r2SCAN + SOC predicts that hole carriers in MgSnTeO6 in P321 (remark: The holes are so heavy that they may hop rather than move in bands, which the calculation assumes) has a maximum PF/τ at 300 K of 14 ×10¹⁰ W/(m K² s), a maximum PF/τ at 600 K of 13 ×10¹⁰ W/(m K² s) and a maximum PF/τ at 900 K of 13 ×10¹⁰ W/(m K² s). r2SCAN + SOC predicts that hole carriers in β-Mg2V2O7 (remark: The holes are so heavy that they may hop rather than move in bands, which the calculation assumes) has a maximum PF/τ at 300 K of 7.1 ×10¹⁰ W/(m K² s), a maximum PF/τ at 600 K of 8.5 ×10¹⁰ W/(m K² s) and a maximum PF/τ at 900 K of 8.6 ×10¹⁰ W/(m K² s).